Calculated properties

Calculations on Au4 Mg2 Ni1 in I4/mmm with r2SCAN meta-GGA yield a unit-cell volume (14 atoms) of 242.5 Å³. Calculations on Pd2 Ta1 in Cmcm with SOGGA yield a unit-cell volume of 184.2 Å³ and a number of formula units Z of 4. Calculations on Ga4 Pt3 Y1 in P4/mmm with r²SCAN+SOC yield a cell volume V (8 atoms) of 144.8 Å³ and a volume per atom of 18.10 Å³. With DFT-LDA, we obtain for Al1 Cu1 Hf2 in Pmmm a volume of the unit cell (4 atoms) of 66.92 Å³. Calculations on Cd1 Hg1 Te3 Zn1 in P1 with Stillinger-Weber (force field) yield a unit cell volume of 383.0 Å³ and a number of formula units Z of 2. With DFT (PBEsol), we obtain for Ba1 In2 O4 in P21/c a unit cell volume of 822.1 Å³ and a number of formula units Z of 8. With r2SCAN meta-GGA, we obtain for Al1 Ga3 O3 in C2/m a unit cell volume of 356.4 Å³, a number of atoms in the cell of 28 and a volume per atom of 12.73 Å³. Calculations on La2 S2 Se1 in I-42d with r2SCAN meta-GGA yield a volume of the conventional unit cell (80 atoms) of 2099 Å³ and a volume per atom of 26.24 Å³. Calculations on Br2 I1 In1 in P63/mmc with MACE-MPA-0 (machine-learned potential) (remark: doubtful: it relaxed to a cell whose proportions differ from the given one's by over 8%) yield a unit cell volume (8 atoms) of 421.6 Å³. Calculations on Se3 Sn2 Te3 V1 in P3m1 with PBE+D3(BJ) yield a unit-cell volume (9 atoms) of 230.0 Å³ and a volume per atom of 25.55 Å³. With r²SCAN+rVV10, we obtain for Li1 O3 Te1 in R3 a unit cell volume (hexagonal axes, 30 atoms) of 335.4 Å³. With WC, we obtain for YCrGe3 in P63/mmc a unit cell volume (10 atoms) of 175.4 Å³ and a volume per atom of 17.54 Å³.